Computed values

Formula, Space group, Theory, Result
orthorhombic lanthanum mercury silicide (LaHgSi), Cmcm, r²SCAN, unit cell volume (Z = 4) 298.4 Å³
orthorhombic YBiO₂Se, Cmcm, r²SCAN, unit cell volume 359.8 Å³; number of formula units Z 4; volume per atom 17.99 Å³
orthorhombic zinc tantalum oxide (ZnTa₂O₆), Imm2, GGA-PBEsol, unit cell volume 216.4 Å³; number of formula units Z 2; volume per atom 12.02 Å³
cubic titanium vanadium nitride (TiV₃N₄), Pm-3m, r²SCAN, unit cell volume 73.04 Å³; number of formula units Z 1
trigonal InGe₂SbTe₅, P3m1, r²SCAN+rVV10, volume of the unit cell (Z = 1) 264.9 Å³; volume per atom 29.43 Å³
InFeNAs, R3m, GGA-PBEsol, volume of the unit cell (hexagonal axes) 382.5 Å³; number of atoms in the cell 24
spinel Mg₂GeO₄, -, r²SCAN+rVV10, unit cell volume 557.2 Å³; number of atoms in the cell 56; volume per atom 9.950 Å³
Pb5SnSe6, P-3m1, GGA-PBEsol, unit cell volume (Z = 1) 336.6 Å³
BaTi2As2O, P4/mmm, GGA-PBE, volume of the unit cell 121.0 Å³; number of atoms in the cell 6
hexagonal cesium thallium oxide (CsTlO₂), P6₃/mmc, r²SCAN+rVV10, unit-cell volume 143.6 Å³; number of atoms in the cell 8
orthorhombic VO(OH), Pmn2₁, r²SCAN+rVV10, unit cell volume (8 atoms) 64.64 Å³; volume per atom 8.080 Å³
monoclinic tin oxide (SnO₂), C2/m, AM05, unit cell volume (Z = 6) 265.0 Å³; volume per atom 14.72 Å³